Simulation summary

- tetragonal Ca4 Mg1 O5 (I4): r2SCAN+rVV10 theoretical direct band gap 4.86 eV
- MgO, Mg migration by the vacancy mechanism, rock-salt, charge -2: RPA+ on HSE06's orbitals (remark: not checked against measurements) migration energy for a nearest-neighbour jump of 2.97 Å 2.06 eV
- orthorhombic Ge3 Si7 (Imm2), +1% [010] uniaxial strain: PBEsol lowest zone-center optical phonon frequency (negative if imaginary) 76.46 cm^-1
- orthorhombic Ir5 V3 (Amm2): r²SCAN elastic stiffness constant C11 606 GPa, elastic stiffness constant C12 161 GPa, elastic stiffness constant C13 194 GPa, elastic stiffness constant C22 603 GPa, elastic stiffness constant C23 171 GPa, elastic stiffness constant C33 547 GPa
- monoclinic Cl1 Cs1 O5 Se1 U1(0 1 1) slab (P21/c), Cl termination above O, from the bulk band edges: r²SCAN valence band maximum below the vacuum level 7.33 eV
- CsNaMgCdBi2 (Pmm2): r2SCAN+SOC density of states N(E) averaged over approximately EF ± 0.2 eV 0.021 states/eV per atom
- rutile (titanium dioxide), Mg atom occupying a Ti lattice site complexed with a Mg atom occupying a Ti lattice site: HSE06 (remark: sensitive to the host's soft mode; the host may rearrange around Mg_Ti–Mg_Ti(0)) μ_spin(q = 0) 0 μB
- Ruddlesden–Popper Sr4Ti3O10, Bi atom occupying a Ti lattice site: r2SCAN, against HSE06's band edges position of the defect's donor level below E_CBM 0.76 eV, trap depth of the deepest defect level, relative to the nearest band edge 0.76 eV
- cubic Bi1 Ho1 Pd1 (F-43m): r²SCAN reflectance at 450 nm 47 %, reflectance at 550 nm 48 %, reflectance at 633 nm 46 %, reflectance at 650 nm 46 %
- tetragonal Al4 Co1 Ir1 Ni2(1 0 0) slab (I4mm), 6.0 Å slab: PBEsol E_surf 2.03 J m⁻²
- monoclinic Ce2 Rb3 Se6 Y1 (C2/m): r2SCAN+rVV10 average atomic basin volume of rubidium from Bader analysis 28.7 Å^3, average atomic basin volume of cerium from Bader analysis 21.5 Å^3, average atomic basin volume of yttrium from Bader analysis 15.7 Å^3, average atomic basin volume of selenium from Bader analysis 39.8 Å^3
- monoclinic Cu1 Ga1 Se3 Zn1 (Cm), F atom occupying a Se lattice site, 2a site at (0.5, 0, 0.76): r2SCAN with HSE06 band edges (+/-) charge transition level above the VBM 0.94 eV, (+/-) charge transition level below the CBM 0.25 eV
- perovskite CaTcO3: r²SCAN largest altermagnetic band splitting 0.20 eV, average AM spin splitting 0.025 eV, stabilization energy of the best altermagnetic state over the best non-altermagnetic state 26.4 meV per magnetic atom
- VZnGa (P4/nmm): r²SCAN electric field gradient (EFG) Vzz at vanadium nuclei 0.55 ×10²¹ V/m², asymmetry parameter of the electric field gradient at V 0.00, V NQCC (absolute value) 0.687 MHz, highest NQR transition frequency for V 0.147 MHz, electric field gradient (EFG) Vzz at zinc nuclei -5.92 ×10²¹ V/m², asymmetry parameter of the electric field gradient at Zn 0.00
- SrWN3 (P21/c): DD-RSH-CAM with spin-orbit coupling theoretical bandgap difference (lowest direct − fundamental, DD-RSH-CAM) 0.21 eV
- tetragonal Ag3 Cu1 Y2 (P4mm): r²SCAN distance between the nearest yttrium and silver atoms 2.87 Å, distance between the nearest copper and silver atoms 2.94 Å, Ag–Ag nearest-neighbor distance 2.96 Å, distance between the nearest yttrium and copper atoms 2.97 Å
- monoclinic C3 Mo2 Nb2 (C2/m): r²SCAN volume per atom 12.1 Å³ per atom
- monoclinic Cu2 Ga2 S1 Se3 (C2), F atom occupying a S lattice site: HSE06 (+/-) charge transition level above the VBM 1.12 eV, (+/-) charge transition level below the CBM 0.42 eV
- tetragonal Ag1 Ga1 Se4 Si1 (I-4): r2SCAN+rVV10 distance between the nearest silicon and selenium atoms 2.29 Å, distance between the nearest gallium and selenium atoms 2.43 Å, distance between the nearest silver and selenium atoms 2.63 Å
- tetragonal Be1 Cu2 Hg1 O5 (P-4m2): r2SCAN+rVV10 formation enthalpy -0.96 eV atom⁻¹
- tetragonal Al1 Ca2 Cu3 Zn4 (P-4m2): r²SCAN (remark: metallic, and in good metals electrons carry most of the heat) Pugh ratio (K/G) 4.29, longitudinal wave velocity 4.07 km/s, transverse sound velocity 1.72 km/s, average sound speed v_avg 1.94 km/s, Debye temperature 222 K, glass limit of κ_lat 0.61 W m⁻¹ K⁻¹
- Sr3SiP4 (Pnma): HSE06 theoretical direct band gap 1.97 eV, bandgap calculated with spin–orbit coupling (SOC) 1.95 eV
- tetragonal Cu2 Mg1 Te4 V1 (I-42m): PBEsol (remark: without LO-TO splitting) highest Γ-point phonon frequency 285 cm^-1
- PtAg8 (I4/mmm): MACE-MPA-0 (machine-learned potential) lowest zone-center optical phonon frequency (negative if imaginary) 79.02 cm^-1
- rhombohedral F6 Lu1 Tl1(01-12) slab (R-3): r²SCAN E_surf 0.62 J m⁻²
- Y3RuCu (Pmmn): r²SCAN Im ε_inter at ħω = 0.5 eV 60, Im ε_inter at ħω = 0.75 eV 51, Im ε_inter at ħω = 1 eV 37, Im ε_inter at ħω = 1.25 eV 26, Im ε_inter at ħω = 1.5 eV 24, Im ε_inter at ħω = 2 eV 19
- tetragonal Nb1 Sc1 Ti2 (P4/mmm): r²SCAN reflectance at 450 nm 50 %, reflectance at 550 nm 52 %, reflectance at 633 nm 52 %, reflectance at 650 nm 53 %
- TaW3Nb2 (Cmm2), on the lattice of TaW3Mo2: PBEsol electron-phonon mass enhancement parameter λ 0.406, electron MFP at 300 K 10.63 nm
- rhombohedral F1 Li3 S3 Te1 (R3m): HSE06 conduction-band effective mass 0.45 m₀
- tetragonal As4 Ba8 F2 O1 (I4/mmm): r2SCAN+rVV10 electric field gradient (EFG) Vzz at oxygen nuclei 6.15 ×10²¹ V/m², asymmetry parameter of the electric field gradient at O 0.00, O NQCC (absolute value) 3.81 MHz, highest NQR transition frequency for O 1.14 MHz, electric field gradient (EFG) Vzz at fluorine nuclei -2.24 ×10²¹ V/m², asymmetry parameter of the electric field gradient at F 0.00
- monoclinic Li2 Mg1 O6 Pt2 (C2/m): r²SCAN volume per atom 10.5 Å³ per atom
- Fe2VS4 (Cm): r²SCAN ΘCW -1260 K